Simulation summary

Ca3BiN (space group P63/mmc) by r2SCAN+rVV10 => bulk modulus B_0 42 GPa
LaAu2InSi (space group P4/nmm) by r2SCAN => shortest Au–Si distance 2.41 angstrom, shortest Au–In distance 2.82 angstrom, shortest La–Si distance 3.33 angstrom